YMoB4 in Pbam, temperature: 193, mass of: B, mass: 92.0 by Boltzmann equation in r²SCAN, with B's mass set to 92 => r2SCAN Boltzmann-transport lattice thermal conductivity κ_lat at 193 K, averaged over x, y and z, with the mass of one element artificially changed 22.59 W/(m·K), lattice thermal conductivity along the most conductive direction at 193 K (BTE, r2SCAN, atomic mass of one element changed) 24.52 W/(m·K), lattice thermal conductivity along the least conductive direction at 193 K (BTE, r2SCAN, one element's atomic mass modified) 20.43 W/(m·K), ratio of κ_ph along the most conductive direction to that along the least conductive at 193 K with one element assigned a different mass (Boltzmann transport, r²SCAN meta-GGA) 1.20, isotopically pure average lattice thermal conductivity at 193 K (r2SCAN, BTE, one element's mass changed) 29.75 W/(m·K), average frequency-normalised phonon broadening at 193 K from Boltzmann transport in r2SCAN with a modified mass for one element 0.11 %